DFT results

1. chalcopyrite CdP2Sn (space group I-42d, #122), Sn vacancy: HSE06 hybrid DFT transition level above valence band (+2/+1) 0.25 eV, transition level below conduction band (+2/+1) 0.95 eV, transition level above valence band (+1/0) 0.29 eV, transition level below conduction band (+1/0) 0.91 eV
2. BiO19Ta7 (space group P-6c2, #188), Ni substituting for Ta, on the 2c lattice site with fractional coordinates 1/3, 2/3, 0: r2SCAN with HSE06 band edges (remark: further charges may be stable) transition level above valence band (-1/-2) 1.38 eV, transition level below conduction band (-1/-2) 3.04 eV
3. ethylene glycol (C2H6O2), H vacancy, on the 4a site, fractional coordinates 0.12, 0.12, 0.32: r2SCAN+rVV10 with HSE06 band edges transition level above valence band (+1/0) 3.31 eV, transition level below conduction band (+1/0) 4.12 eV, transition level above valence band (0/-1) 5.47 eV, transition level below conduction band (0/-1) 1.96 eV
4. glassy Hf0.3333O0.6667, Bi substituting for Hf, mean of the individual site values: HSE06 hybrid DFT (remark: this method failed its lab check; a learned potential made the glass) transition level above valence band (+1/-1) 1.65 eV, transition level below conduction band (+1/-1) 3.97 eV
5. CdGeN2 (space group I-42d, #122), In substituting for Cd: HSE06 hybrid DFT transition level above valence band (+1/0) 2.01 eV, transition level below conduction band (+1/0) 0.02 eV
6. CsSe3TmZn (space group Cmcm, #63), Cs vacancy: r2SCAN+rVV10 with HSE06 band edges (remark: further charges may be stable; 4f levels left out) transition level above valence band (0/-1) 0.17 eV, transition level below conduction band (0/-1) 2.90 eV
7. Er3K4O8Sc (space group R-3m, #166), K vacancy, on the 3a site, fractional coordinates 0, 0, 0: DD-RSH-CAM (remark: further charges may be stable; 4f levels left out) transition level above valence band (0/-1) 1.79 eV, transition level below conduction band (0/-1) 5.52 eV
8. norsethite BaC2MgO6 (space group R-3c, #167), O vacancy: HSE06 hybrid DFT transition level above valence band (+2/0) 2.83 eV, transition level below conduction band (+2/0) 3.45 eV, transition level above valence band (0/-1) 5.41 eV, transition level below conduction band (0/-1) 0.87 eV, transition level above valence band (-1/-2) 6.23 eV, transition level below conduction band (-1/-2) 0.05 eV
9. HgCd7Te8 (space group F-43m), In on Cd's site, site 24g at 0.0 0.25 0.25: DD-RSH-CAM transition level above valence band (+1/0) 1.64 eV, transition level below conduction band (+1/0) 0.00 eV
10. parawollastonite (CaO3Si), F substituting for O, 4e site (0.24, 0.63, 0.01): HSE06 hybrid DFT transition level above valence band (+1/-1) 5.01 eV, transition level below conduction band (+1/-1) 1.70 eV
11. ZrRhSb (space group F-43m), interstitial H: DD-RSH-CAM transition level above valence band (+1/-1) 0.86 eV, transition level below conduction band (+1/-1) 0.51 eV
12. cuprite (Cu2O), Zn substituting for Cu: r2SCAN meta-GGA transition level above valence band (+1/0) 0.50 eV, transition level above valence band (0/-1) 0.98 eV
13. CaF2 (space group Fm-3m, #225), La substituting for Ca paired with O substituting for F: HSE06 hybrid DFT transition level above valence band (+1/0) 3.00 eV, transition level below conduction band (+1/0) 6.45 eV
14. Cu2S2Se2SiZn (space group C2, #5), Zn vacancy: r2SCAN with HSE06 band edges (remark: further charges may be stable) transition level above valence band (-1/-2) 0.38 eV, transition level below conduction band (-1/-2) 1.67 eV
15. In6O12Te (space group R-3, #148), N substituting for O, Wyck. 18f, x/a = 0.03, y/b = 0.18, z/c = 0.88: r2SCAN with HSE06 band edges transition level above valence band (+1/0) 1.24 eV, transition level below conduction band (+1/0) 1.63 eV, transition level above valence band (0/-1) 2.08 eV, transition level below conduction band (0/-1) 0.79 eV
16. I2K2ORb2 (space group I4/mmm, #139), O vacancy: HSE06 hybrid DFT (remark: further charges may be stable) transition level above valence band (+2/+1) 0.53 eV, transition level below conduction band (+2/+1) 1.91 eV, transition level above valence band (+1/0) 2.07 eV, transition level below conduction band (+1/0) 0.37 eV